DFT results

Na2S (sodium monosulfide) (No. 64)
functional: r2SCAN
net magnetic moment: 0.00 μB per formula unit